With DFT-r2SCAN, we obtain for LaCoSn2 (Cmcm) an average Bader volume of La of 23.1 Å^3, an average Bader volume of Co of 17.4 Å^3 and an average Bader volume of Sn of 26.6 Å^3.
With DFT-r2SCAN, we obtain for Sr2MgAl (Fm-3m) an average Bader volume of Sr of 23.2 Å^3, an average Bader volume of Mg of 36.0 Å^3 and an average Bader volume of Al of 50.6 Å^3.
Calculations on Ag5Br6 (C2/m) with r2SCAN+rVV10 yield an average Bader volume of Ag of 18.9 Å^3 and an average Bader volume of Br of 29.2 Å^3.
Calculations on Sr3Au2Al4 (C2/m) with DFT-r2SCAN yield an average Bader volume of Sr of 21.1 Å^3, an average Bader volume of Au of 40.7 Å^3 and an average Bader volume of Al of 22.6 Å^3.
With r2SCAN+rVV10, we obtain for Sr3GeS4 (Pmn21) an average Bader volume of Sr of 18.9 Å^3, an average Bader volume of Ge of 21.6 Å^3 and an average Bader volume of S of 33.1 Å^3.
Calculations on W2Co5Rh (Amm2) with DFT-r2SCAN yield an average Bader volume of W of 13.5 Å^3, an average Bader volume of Co of 10.9 Å^3 and an average Bader volume of Rh of 14.6 Å^3.
Calculations on Ti11Ni4 (P42/mnm) with DFT-r2SCAN yield an average Bader volume of Ti of 13.0 Å^3 and an average Bader volume of Ni of 19.8 Å^3.
With r2SCAN+U, we obtain for Sr2Fe(BO3)2 (C2/m) an average Bader volume of Sr of 15.8 Å^3, an average Bader volume of Fe of 9.6 Å^3, an average Bader volume of B of 1.6 Å^3 and an average Bader volume of O of 13.9 Å^3.